{"formula": "ScHfZnGa", "sg": "P4mm", "xc": "DFT-r2SCAN", "unscreened plasma energy of free electrons [eV]": 2.46, "least unscreened plasma energy over polarisations [eV]": 2.13, "lowest plasmon [eV]": 15.09, "plasmonic quality −ε1/ε2 at 633 nm": 0.06, "sunlight absorbed by an opaque piece [%]": 43, "daylight through a 10 nm film [%]": 18}
{"formula": "Ba2RuNbO6", "sg": "Fm-3m", "xc": "DFT-r2SCAN", "calculated whole band gap of the insulating spin [eV]": 1.85}
{"formula": "Ag3Mg4Mo6O24", "sg": "P-1", "xc": "DFT-r2SCAN", "mean Bader basin volume (Ag) [Å³]": 18.7, "mean Bader basin volume (Mg) [Å³]": 4.7, "mean Bader basin volume (Mo) [Å³]": 10.9, "mean Bader basin volume (O) [Å³]": 16.0}
{"formula": "BaYZn2", "sg": "P4/mmm", "xc": "DFT-r2SCAN", "unscreened plasma energy of free electrons [eV]": 4.12, "least unscreened plasma energy over polarisations [eV]": 3.19, "lowest plasmon [eV]": 10.71, "plasmonic quality −ε1/ε2 at 633 nm": 0.12, "sunlight absorbed by an opaque piece [%]": 43, "daylight through a 10 nm film [%]": 29}
{"formula": "Mg2PdIn5", "sg": "Cmcm", "xc": "DFT-r2SCAN", "field gradient Vzz (Mg) [×10²¹ V/m²]": 1.28, "field gradient's asymmetry (Mg)": 0.15, "quadrupole coupling size (Mg) [MHz]": 6.15, "highest NQR line (Mg) [MHz]": 1.84, "field gradient Vzz (Pd) [×10²¹ V/m²]": 3.18, "field gradient's asymmetry (Pd)": 0.68}
{"formula": "PmCd2F7", "sg": "I4/m", "xc": "r2SCAN+rVV10", "bulk modulus [GPa]": 107}
{"formula": "LaMnSbO", "sg": "P4/nmm", "case": "at 300 K", "xc": "DFT-r2SCAN", "lattice thermal conductivity within one 100 nm grain (a) [W/(m K)]": 5.2, "lattice thermal conductivity within one 100 nm grain (b) [W/(m K)]": 5.2, "lattice thermal conductivity within one 100 nm grain (c) [W/(m K)]": 1.8}
{"formula": "FeScIn2O6", "sg": "R3", "xc": "r2SCAN+U and HSE06", "strongest infrared line [cm-1]": 420, "strongest infrared line's intensity [km/mol]": 2233, "total infrared intensity [km/mol]": 9291, "highest polar longitudinal frequency [cm-1]": 671}
{"formula": "Mn2HTeBr", "sg": "C2", "xc": "r2SCAN+rVV10", "magnetic moment [μB/atom]": 0.00}
{"formula": "CoSe2 (cobalt diselenide)", "sg": "C2/m", "experiment": "CoSe2 (Pa-3): density = 7.1618 g/cm³ (300 K)", "xc": "DFT-r2SCAN", "shear modulus [GPa]": 63.0, "Young's modulus [GPa]": 156, "Poisson ratio": 0.24, "density [g/cm³]": 6.98, "hydrostatic bulk modulus [GPa]": 95.6, "universal anisotropy index": 0.28}
{"formula": "InAlSnO4", "sg": "Pnma", "xc": "r2SCAN+rVV10", "density [g/cm³]": 5.72, "energy above competing phases [meV/atom]": 202, "cohesive energy [eV/atom]": 5.14}
{"formula": "Sn2Pt2S3Se5", "sg": "P3m1", "case": "Pt-site Fe (next to 6 Se), 1 in 6", "xc": "mTASK", "density of states within about 0.4 eV of the Fermi level [states/eV per atom]": 0.153, "spin polarisation near the Fermi level [%]": 42.10, "net spin moment of the cell [μB]": 4.453, "largest spin moment on one atom [μB]": 3.742}